Compound & Space group & System & Functional & Result \\
\hline
triplite LiCu(SO$_{4}$)F & - & - & r2SCAN and HSE06 & electronic permittivity 2.65; ionic permittivity 6.35; refractive index 1.63; birefringence 0.148; reflectance below the gap 0.057; electronic polarisability 7.42 Å³ per formula unit \\
CoC$_{4}$O$_{4}$·4H$_{2}$O & C2/c & - & r2SCAN+U+rVV10 & energy above hull 148 meV/atom; density 2.12 g/cm³ \\
In$_{2}$AlP$_{2}$As & I$\bar{4}$m2 & +1.6% (001) biaxial strain & hybrid DFT (HSE06) & calculated band gap 1.68 eV \\
IrPdSn2 & Pmc21 & - & DFT (r2SCAN) & permittivity at 633 nm (ε1) -3.3; permittivity at 633 nm (ε2) 19 \\
CaY$_{2}$S$_{4}$ & Fd$\bar{3}$m & T = 300 K & r2SCAN+rVV10 & frequency below which heat is carried (50%) 42 cm-1; frequency below which heat is carried (90%) 122 cm-1 \\
NiTi$_{2}$NbN$_{5}$ & Cm & - & DFT (r2SCAN) & largest atomic moment 1.45 μB; magnetisation 0.24 T \\
Fe$_{3}$InN & Pm$\bar{3}$m & - & DFT (r2SCAN) & largest atomic moment 2.29 μB; magnetisation 0.00 T; size of the spin polarisation at Fermi level 0.00 %; lead of parallel spins over the best other order -14 meV per magnetic atom \\
Nb$_{4}$Ru & R$\bar{3}$m & (11$\bar{2}$0) facet & DFT (r2SCAN) & work function 4.43 eV \\